crystal; symmetry; functional; states at the Fermi level [per eV per atom]
Mo₂V₂Nb; R-3m; r²SCAN; 0.76
BaCd2Ge2; I4/mmm; r²SCAN; 0.17
SnAu₄Ag₂; Cmmm; r²SCAN; 0.37
Pd₆Ba₂SiAs; R-3m; r²SCAN; 0.42
AlMnPt₂; P4/mmm; r²SCAN; 0.20
La2IrGe2; C2/m; r²SCAN; 0.65
SrLa2Rh2; C2/m; r²SCAN; 0.63
Al₂Cr; Cmcm; r²SCAN; 0.29
GaRhNiFe; F-43m; r²SCAN; 0.98
BiSr₈Sb₅; I-4; r²SCAN+rVV10; 0.81
CdAgLa; P-6m2; r²SCAN; 0.55
Al₅Pd₂Hf; I4/mmm; r²SCAN; 0.19
AgSc₂; I4/mmm; r²SCAN; 0.82
ScMgAu; Pnma; r²SCAN; 0.48
Zn₃RuMg₂; R-3m; r²SCAN; 0.33
FeNbGe; P-62m; r²SCAN; 0.52
CoPd12Cu6; R-3; r²SCAN; 0.78
Hf2Nb3Ge4; P21/c; r²SCAN; 0.34
SnTiTe₂; R-3m; r²SCAN+rVV10; 0.58
IrDyGe; Pnma; r²SCAN; 0.32
MgIn4; I4/m; r²SCAN; 0.41
Sc3HfPt4; Pmmm; r²SCAN; 0.61
La4Rh2I; R-3m; r²SCAN+rVV10; 0.84
Y6NiGa2; P-62m; r²SCAN; 0.70
Ag₃CuMg₄; P4/mmm; r²SCAN; 0.30
Y₆P₅Se; C2/m; r²SCAN; 0.16
CrZnMg₆O₈; P4/mmm; r²SCAN+U; 0.057
MoTa₂Ti₄; P-1; r²SCAN; 1.25
AuCo₄Sc₅; P4/mmm; r²SCAN; 0.35
Pt₂PdCa₅; I4/mcm; r²SCAN; 0.37
WMn2; P63/mmc; r²SCAN; 0.68
Al₅Ag₅Sr₂; Amm2; r²SCAN; 0.30